Calculated properties

MgCu$_4$P$_2$ (space group P4$_2$/mnm) by r²SCAN → modulus of rigidity (G) 46.7 GPa, modulus of elasticity in tension 124 GPa, Poisson's ratio 0.32, ρ$_{calc}$ 5.97 g cm⁻³, bulk modulus 117 GPa, universal anisotropic index 0.18
Sc$_2$AlGe$_2$ (space group Immm) by r²SCAN → modulus of rigidity (G) 58.3 GPa, modulus of elasticity in tension 145 GPa, Poisson's ratio 0.24, ρ$_{calc}$ 4.72 g cm⁻³, bulk modulus 94.3 GPa, universal anisotropic index 0.32
Rb$_2$Ag$_2$HfTe$_4$ (space group C222) by r2SCAN+rVV10 → modulus of rigidity (G) 11.5 GPa, modulus of elasticity in tension 29.6 GPa, Poisson's ratio 0.29, ρ$_{calc}$ 5.80 g cm⁻³, bulk modulus 23.0 GPa, universal anisotropic index 0.17
Ti6AlP2 (space group P-62m) by r²SCAN → modulus of rigidity (G) 80.8 GPa, modulus of elasticity in tension 204 GPa, Poisson's ratio 0.26, ρ$_{calc}$ 4.48 g cm⁻³, bulk modulus 143 GPa, universal anisotropic index 0.21
BaCa4Te5 (space group C2/m) by r2SCAN+rVV10 → modulus of rigidity (G) 24.4 GPa, modulus of elasticity in tension 60.6 GPa, Poisson's ratio 0.24, ρ$_{calc}$ 4.55 g cm⁻³, bulk modulus 39.0 GPa, universal anisotropic index 0.74
Sr$_2$Cu$_3$Ga$_2$ (space group C2/m) by r²SCAN → modulus of rigidity (G) 18.5 GPa, modulus of elasticity in tension 50.1 GPa, Poisson's ratio 0.35, ρ$_{calc}$ 5.71 g cm⁻³, bulk modulus 55.3 GPa, universal anisotropic index 5.1
La2Au3ZnSi4 (space group P-4m2) by r²SCAN → modulus of rigidity (G) 42.8 GPa, modulus of elasticity in tension 114 GPa, Poisson's ratio 0.33, ρ$_{calc}$ 8.92 g cm⁻³, bulk modulus 110 GPa, universal anisotropic index 0.10
TiTaCo$_6$ (space group Fm$\bar{3}$m) by r²SCAN → modulus of rigidity (G) 57 GPa, modulus of elasticity in tension 158 GPa
YPt$_2$Zn$_3$ (space group P6/mmm) by r²SCAN → modulus of rigidity (G) 54.3 GPa, modulus of elasticity in tension 144 GPa, Poisson's ratio 0.33, ρ$_{calc}$ 11 g cm⁻³, bulk modulus 136 GPa, universal anisotropic index 0.07
Au7Sb3 (space group Immm) by r²SCAN → modulus of rigidity (G) 19.3 GPa, modulus of elasticity in tension 54.4 GPa, Poisson's ratio 0.41, ρ$_{calc}$ 13.3 g cm⁻³, bulk modulus 101 GPa, universal anisotropic index 12
K3YF6 (space group P21/c) by r²SCAN → modulus of rigidity (G) 14.0 GPa, modulus of elasticity in tension 37.1 GPa, Poisson's ratio 0.32, ρ$_{calc}$ 2.88 g cm⁻³, bulk modulus 34.0 GPa, universal anisotropic index 0.48
HfTi3CN3 (space group Pm-3m) by r²SCAN → modulus of rigidity (G) 200 GPa, modulus of elasticity in tension 485 GPa, Poisson's ratio 0.21, ρ$_{calc}$ 7.62 g cm⁻³, bulk modulus 283 GPa, universal anisotropic index 0.09
CaSc$_3$Se$_4$ (space group Cmmm) by r²SCAN → modulus of rigidity (G) 45.3 GPa, modulus of elasticity in tension 114 GPa, Poisson's ratio 0.25, ρ$_{calc}$ 4.73 g cm⁻³, bulk modulus 77.2 GPa, universal anisotropic index 1.2
Sc2Au3Al5 (space group Cmc21) by r²SCAN → modulus of rigidity (G) 54 GPa, modulus of elasticity in tension 139 GPa
C$_6$H$_{10}$N$_3$O$_6$PZn (space group P$\bar{1}$) by r2SCAN+rVV10 → modulus of rigidity (G) 10.0 GPa, modulus of elasticity in tension 26.0 GPa, Poisson's ratio 0.30, ρ$_{calc}$ 2.10 g cm⁻³, bulk modulus 17.6 GPa, universal anisotropic index 2.5
Cu$_2$MoO$_4$(SeO$_3$) (space group P2$_1$/c) by r2SCAN+rVV10 → modulus of rigidity (G) 27.0 GPa, modulus of elasticity in tension 70.8 GPa, Poisson's ratio 0.31, ρ$_{calc}$ 4.71 g cm⁻³, bulk modulus 54.1 GPa, universal anisotropic index 2.9 [measured: density 4.607 g/cm³ (calculated from unit cell, X-ray)]
MoTe (space group P63/m) by r²SCAN → modulus of rigidity (G) 9 GPa, modulus of elasticity in tension 23 GPa
InGa$_3$Te$_4$ (space group P3m1) by r2SCAN+rVV10 → modulus of rigidity (G) 16 GPa, modulus of elasticity in tension 39 GPa
YWN2 (space group Pnma) by r²SCAN → modulus of rigidity (G) 160 GPa, modulus of elasticity in tension 393 GPa, Poisson's ratio 0.23, ρ$_{calc}$ 10.4 g cm⁻³, bulk modulus 242 GPa, universal anisotropic index 0.17
LiBaP (space group P6$_3$/mmc) by r2SCAN+rVV10 → modulus of rigidity (G) 32.1 GPa, modulus of elasticity in tension 77.1 GPa, Poisson's ratio 0.20, ρ$_{calc}$ 3.82 g cm⁻³, bulk modulus 43.2 GPa, universal anisotropic index 0.09
ScFePd$_6$ (space group Fm$\bar{3}$m) by r²SCAN → modulus of rigidity (G) 64 GPa, modulus of elasticity in tension 171 GPa
Sn(SCN)2 (space group P-1) by r2SCAN+rVV10 → modulus of rigidity (G) 8.4 GPa, modulus of elasticity in tension 21.5 GPa, Poisson's ratio 0.28, ρ$_{calc}$ 2.86 g cm⁻³, bulk modulus 14.0 GPa, universal anisotropic index 3.4
MgAs2Te4 (space group R-3m) by r2SCAN+rVV10 → modulus of rigidity (G) 21 GPa, modulus of elasticity in tension 53 GPa
lacunar spinel GaV4Se8 (space group F-43m) by r²SCAN → modulus of rigidity (G) 42 GPa, modulus of elasticity in tension 105 GPa